Ga3PO7 (R3m), on the lattice of Al3PO7 by HSE06+BSE -> index of refraction n at a wavelength of 589 nm accounting for electron-hole attraction 1.784
Ca$_3$CdO$_4$ (Cmmm, orthorhombic) by HSE06+BSE -> index of refraction n at a wavelength of 589 nm accounting for electron-hole attraction 2.066
Rb$_2$MgSiSe$_4$ (I$\bar{4}$2m, tetragonal), at the lattice parameters of Rb$_2$MgSiS$_4$ by HSE06+BSE -> index of refraction n at a wavelength of 589 nm accounting for electron-hole attraction 2.477
KTaO3 (Pm-3m) by HSE06+BSE -> index of refraction n at a wavelength of 589 nm accounting for electron-hole attraction 2.375; vs measured: refractive index = 2.24 (cubic, single crystal, at 623 nm)
PbClI (P4/nmm) by HSE06+BSE -> index of refraction n at a wavelength of 589 nm accounting for electron-hole attraction 3.024
InTaO$_4$ (Cmcm, orthorhombic), -1.6% biaxial strain parallel to (001) by HSE06+BSE -> index of refraction n at a wavelength of 589 nm accounting for electron-hole attraction 1.968
6H-SiC by G0W0+BSE -> index of refraction n at a wavelength of 589 nm accounting for electron-hole attraction 2.606; vs measured: refractive index = 2.6 (6H, visible range)